First-principles data

Formula  Symmetry  Case  Method  Remark  Result
WPt12Ga3  P4/mmm  -  DFT-r2SCAN  -  plasma frequency 2.42 eV; root-mean-square Fermi velocity 2.61 ×10⁵ m/s; interconnect figure of merit ρλ 23.7 ×10⁻¹⁶ Ω m²; plasma frequency along the direction where it is lowest 1.73 eV; Drude plasma energy (maximum over directions) 2.71 eV; resistivity–mean free path product along the best axis 19.0 ×10⁻¹⁶ Ω m²
Ni(111)/GaSe monolayer contact  -  -  r²SCAN+rVV10  -  rigid work of separation 0.932 J/m^2; interlayer distance 2.24 Å; work function Φ of the contact 4.97 eV; E_vac(with sheet) − E_vac(without sheet) -0.751 eV
Li2Pt(IO3)6  P3  sulfur-on-oxygen substitution, Wyckoff position 3d (0.53, 0.39, 0.32), chemical potentials set by the host's decomposition products  r²SCAN with HSE06 band edges  further charges may be stable  formation energy for EF in the middle of the band gap 8.04 eV
SrLaAgSe2S  Cmcm  Fe on La's site  r²SCAN+rVV10 with HSE06 band edges  -  PL FWHM (300 K, hole capture, initial charge -1) 0.34 eV
Pd2MoO6  P42/mnm  -  DFT-HSE06  -  maximum absolute local magnetic moment on Pd (atomic-sphere integration) 0.52 μ_B
diamond cubic silicon  Fd-3m  substitutional gallium complexed with an interstitial carbon atom  DFT-HSE06  the host may rearrange around Ga_Si–C_i(+1)  charge-state transition level (0/+) referenced to the VBM 0.40 eV; charge-state transition level (0/+) under the CBM 0.75 eV
NbMoRuPt  Pmmm  -  r²SCAN+SOC  -  E_form -0.3 eV per atom
WNi4Pt  F-43m  -  DFT-r2SCAN  -  calculated bandgap energy 0.0 eV
BaTi2O5  Pnma  electrons  HSE06 + spin-orbit coupling  -  300 K Seebeck coefficient when doped to 1e+18 carriers per cubic centimeter -606 μV/K; 300 K Seebeck coefficient when doped to 1e+19 carriers per cubic centimeter -408 μV/K; 300 K Seebeck coefficient when doped to 1e+20 carriers per cubic centimeter -217 μV/K
AgBiNiTe3  Pnma  -  r²SCAN+rVV10  -  Ag 4d electron count per atom (filled states) 9.8; normalized first moment of the occupied Ag 4d projected density of states about EF -4.95 eV; Bi 6s electron count per atom (filled states) 1.9; normalized first moment of the occupied Bi 6s projected density of states about EF -11.17 eV; Bi 6p electron count per atom (filled states) 2.9; normalized first moment of the occupied Bi 6p projected density of states about EF -3.45 eV
Ga2GeO4F2  Pnma  -  DFT-r2SCAN  -  hole effective mass along [001] 1.4 m₀; effective hole mass parallel to b 4.5 m₀; a-axis hole mass mh,a 5.3 m₀
I4/mmm WSi2(110) on P41212 TeO2(110)  -  -  r²SCAN+rVV10  this method failed a lab check: work of separation  W_sep 1.24 J/m^2
WMo2SnS8  P-6m2  neutral sulfur vacancy (site 3 of 4), 48 atoms per supercell  PBEsol+DMFT  -  largest local d moment surviving at long times in the paramagnet 0.153 μ_B; largest unscreened (instantaneous) d-shell local moment 1.781 μ_B
Sc6RhSb2  P-62m  -  DFT-r2SCAN  -  electronic density of states at the Fermi level N(EF) 0.57 per eV per atom
C10H8N4I4  P-1  -  r²SCAN+rVV10  -  electron m* at 2° relative to the a axis 1.2 m₀; electron effective mass at 7° from the b axis 35 m₀
Ni3V2O8  Cmce  -  DFT-PBEsol  -  elastic stiffness constant C33 234 GPa; elastic stiffness constant C44 60.7 GPa; elastic stiffness constant C66 65.0 GPa